Calculated properties

At the r²SCAN level, NaP4N7 in C2/c, monoclinic shows a frequency of the strongest IR mode of 870 cm-1, an integrated IR intensity (strongest peak) of 2294 km/mol, an infrared intensity sum of 17648 km/mol and a largest ω_LO among the polar modes of 1427 cm-1.
At the r²SCAN level, Zr2PtGa2 in C2/m, monoclinic shows an unscreened Drude plasma energy of 3.19 eV, a smallest principal Drude plasma energy ħω_p of 2.60 eV, a lowest-energy plasmon of 15.84 eV, a solar-weighted absorptance of an optically thick sample of 45 %, a daylight transmittance of a 10 nm film of 28 % and a hyperbolic bandwidth of 0.00 eV.
At the r²SCAN level, BaPt2Ga2 in Fddd shows a real dielectric function ε_1(633 nm) of 0.06 and an imaginary permittivity ε″ at 633 nm of 12.
At the r²SCAN+U level, BaFe2(PO4)2 in P1 (at 600 K) shows a median v_g (heat carriers, lowest-κ direction) of 1.8 km s⁻¹ and a median phonon scattering time for heat-carrying modes in the direction of poorest heat conduction of 3.2 ps.
According to r²SCAN+rVV10, Ac2MgNpS6 in P2_1/c, monoclinic has an E_above_hull of 52 meV per atom, a crystal binding energy relative to isolated atoms of 5.47 eV atom⁻¹, a D_calc of 6.05 g cm⁻³ and a ΔH_f (incl. SOC) of -2.180 eV atom⁻¹.
At the HSE06 level, MnO2 in Pbcn, orthorhombic shows a theoretical smallest valence-to-conduction band separation at the same k-point of 2.54 eV, a D_calc of 5.35 g cm⁻³ and a decomposition energy ΔE_d (compound minus competing phases) of 26 meV per atom. Experimentally, MnO2 (polianite, P42/mnm) has a density of 4.9 g/cm³. Experimentally, MnO2 (β, P42/mnm) has a band gap of 0.26 eV.
According to r²SCAN+SOC, holes in sinoite (Si2ON2) has a thermoelectric power (TEP) at 900 K with doping of 1e+18 per cubic centimetre of 796 μV/K, a thermoelectric power (TEP) at 900 K with doping of 1e+19 per cubic centimetre of 598 μV/K, a thermoelectric power (TEP) at 900 K with doping of 1e+20 per cubic centimetre of 401 μV/K and a thermoelectric power (TEP) at 900 K with doping of 1e+21 per cubic centimetre of 211 μV/K.
According to r²SCAN+rVV10, Cs2KYAs2 in Ibam, orthorhombic has a closest Y–As contact distance of 2.84 Å, a closest K–As contact distance of 3.32 Å and a closest Cs–As contact distance of 3.61 Å.
At the N12 level, MgCd5SeTe5 in Pm, monoclinic shows a theoretical maximum bandgap in the neighbourhood of the Fermi energy of 0.688 eV and a theoretical HOMO-LUMO gap of 0.688 eV.
According to r²SCAN, MnFeIr4Ga2 in P4/mmm, tetragonal has an average Bader volume of Mn of 9.2 Å^3, an average Bader volume of Fe of 9.2 Å^3, an average Bader volume of Ir of 18.0 Å^3 and an average Bader volume of Ga of 9.9 Å^3.
According to r²SCAN, Ag2SiS3 in Cc, monoclinic has an electron density-of-states effective mass of 0.24 m0, a N_c at 300 K of 2.9e+18 per cm³, a ΔE to next CB of 1.07 eV, a hole eff. mass of 2.3 m0, an effective hole mass for density of states calculations of 5.5 m0 and a N_v at 300 K of 3.2e+20 per cm³.
At the r²SCAN level, Sr5PtC2S2 in C2/m, monoclinic shows a formation energy of -1.22 eV atom⁻¹.
At the r²SCAN level, SrZn3In9 in C2/m, monoclinic shows a zz component of the Sr electric-field-gradient tensor in its principal axis system of 2.73 ×10²¹ V/m², an EFG asymmetry parameter η at the Sr site of 0.73, a Sr NQCC (absolute value) of 20.1 MHz and a highest Sr NQR frequency of 3.20 MHz.
According to PBEsol, Ca2MnN3 in P-1 has a cell volume per atom of 13.0 Å³/atom.
According to r²SCAN+rVV10, RbPbSbBr6 in P312 has a zz component of the Rb electric-field-gradient tensor in its principal axis system of 0.036 ×10²¹ V/m², an EFG asymmetry parameter η at the Rb site of 0.00, a Rb NQCC (absolute value) of 0.116 MHz, a highest Rb NQR frequency of 0.058 MHz, a zz component of the Pb electric-field-gradient tensor in its principal axis system of 2.39 ×10²¹ V/m² and an EFG asymmetry parameter η at the Pb site of 0.00.
At the r²SCAN+D3(BJ) level, MgCdZn5Se7 in R3m shows a cell volume per atom of 23.6 Å³/atom.
At the r²SCAN level, ZrNi2Rh in Cmcm, orthorhombic shows an elastic shear modulus of 77 GPa and an E-modulus of 205 GPa.
According to vdW-DF2, the (101) surface of Nb4GaGe in P4/mcc (6.0 Å film) (remark: doubtful: it includes the strain energy of another functional's geometry) has a surface energy γ of 1.64 J m⁻².
At the PET-OMat-S (machine-learned potential) level, Pt2AuTe6 in P-31m, trigonal (remark: without LO-TO splitting) shows a maximum zone-center phonon frequency (no LO-TO splitting) of 159 cm-1.
At the PBEsol level, the (10-11) surface of PtCu6 in R-3m (10.4 Å film) shows a density of states within about 0.2 eV of the Fermi energy of 0.345 states/eV per atom.
At the r²SCAN level, Sr2Ag2O3 in Pmmn, orthorhombic shows a formation energy of -1.78 eV atom⁻¹.
According to HSE06+SOC, electrons in LaTaON2 in Fmmm has a maximum power factor per unit relaxation time (PF/τ) at 300 K of 17 ×10¹⁰ W/(m K² s), a maximum power factor per unit relaxation time (PF/τ) at 600 K of 42 ×10¹⁰ W/(m K² s) and a maximum power factor per unit relaxation time (PF/τ) at 900 K of 71 ×10¹⁰ W/(m K² s).
According to r²SCAN, Ta4ON4 in I4/m, tetragonal has a net magnetization of 0.00 μB/atom.
According to r²SCAN+SOC, Cu2ZnSnS3Se in P1 (+1% uniaxial strain along [010]) has a theoretical smallest valence-to-conduction band gap at the same k-point of 0.361 eV.